DFT results

The (11-20) surface of Sr4BiO6 in R-3c (ending in half a plane of Sr2Bi2 over 2 O) was studied in DFT (r2SCAN), where its surface energy per unit area equals 0.57 J/m².

Within r2SCAN+U+rVV10 shifted to the HSE06 gap, trigonal TlPbMn₂Cl₈ in P3̄ is found to have a RI at 589 nm (polarization ⊥ c) of 1.78 and a refractive index n in the crystallographic c direction at λ = 589 nm of 1.53.

triclinic C₁₁H₁₆N₂O₂SiW in P1̄ was studied in r2SCAN+rVV10, where its closest H–C contact distance equals 1.08 Å, its closest C–O contact distance equals 1.16 Å, its NN N–N separation equals 1.20 Å, its closest N–W contact distance equals 1.86 Å and its closest Si–C contact distance equals 1.86 Å.

rhombohedral KCa₂PuO₆ in R3 was studied in DFT (r2SCAN), where its calculated Eg equals 2.25 eV.

monoclinic Sr₆Se₅S in C2/m was studied in r2SCAN+rVV10 shifted to the HSE06 gap, where its threshold energy for direct absorption of 1 per micrometer equals 3.68 eV, its calculated E_onset − Eg equals 0.58 eV, its threshold energy for direct absorption of 10 per micrometer equals 3.84 eV, its absorption coefficient at 589 nm from direct transitions equals 0.00 per μm and its ideal solar cell efficiency for a 0.5 μm thick absorber with direct absorption only equals 0.5 %.

NaSrGaF6 in P312 was studied in DFT (PBEsol), where its bulk modulus B0 equals 57 GPa.

monoclinic SnGe₂O₆ in C2/c was studied in DFT (r2SCAN), where its C46 equals -2.6 GPa.

Within DFT (r2SCAN), ZnGeC in R-3m is found to have a formation energy from the elements of 0.49 eV per atom.

Within r2SCAN+rVV10, SnSe in I4mm is found to have an energy above hull (E_hull) of 40 meV per atom, a cohesive energy of 3.52 eV per atom, a ρ_calc of 6.10 g/cm3 and an energy of formation including the spin-orbit interaction of -0.429 eV per atom. Experiment gives SnSe (Pnma) a cohesive energy of 619 kJ/mol (heats of formation) and a formation enthalpy of -88.6 kJ/mol. Experiment gives SnSe (orthorhombic, Pnma) a density of 6.179 g/cm³ (300 K).

hexagonal NaNbO₂ in P6₃/mmc was studied in r2SCAN + spin-orbit coupling, where its intrinsic electrical conductivity divided by the relaxation time at 900 K equals 0.00027 ×10¹⁸ per Ω m s.

A sheet of PbZnSeTe (double layer, interlayer rotation 180°, Se at the Zn top site) was studied in PET-OMAD-S+D3(BJ) (machine-learned potential), where its bilayer E_bind per unit area equals 0.457 J/m².

monoclinic Ba₂SrAl₂As₄ in C2/m was studied in r2SCAN + spin-orbit coupling (remark: The undoped crystal's own electrons and holes change the coefficient by 10 μV/K or more up to 10¹⁸ per cm³ at 600 K and up to 10¹⁹ at 900 K, and the second set's often at heavier doping and lower temperature too. Those values, of which some even have their sign reversed, hang on the gap, and on giving electrons and holes the same relaxation time. r2SCAN usually makes a gap too narrow. HSE06 gives these bands a gap of 0.76 eV), where its intrinsic electrical conductivity divided by the relaxation time at 300 K equals 8.1e-05 ×10¹⁸ per Ω m s, its intrinsic electrical conductivity divided by the relaxation time at 600 K equals 0.038 ×10¹⁸ per Ω m s and its intrinsic electrical conductivity divided by the relaxation time at 900 K equals 0.39 ×10¹⁸ per Ω m s.